Simulation summary

[DFT-HSE06] (NS2)(AsF6) in C2/m: calculated direct band gap = 2.90 eV
[DFT-PBE] PNF2 in Cmc21: calculated direct band gap = 5.54 eV
[DFT-HSE06] RaBaO₂ in P4/mmm: calculated direct band gap = 3.06 eV
[HSEsol] CuScSe₂ in P3m1: calculated direct band gap = 2.24 eV, density ρ = 5.40 g/cm3, energy relative to competing phases = 12 meV per atom [experiment: CuScSe2 (trigonal, P-3): density 5.39 g/cm³ (X-ray)]
[DFT-HSE06] NaY(CO3)2 in P63/m: calculated direct band gap = 6.43 eV
[DFT-HSE06] Bi₂ClF in C2/m: calculated direct band gap = 0.82 eV
[DFT-HSE06] Sc₃TeI₇ in P3m1: calculated direct band gap = 2.43 eV
[DFT-HSE06] MoSBr in F4̄3m: calculated direct band gap = 1.84 eV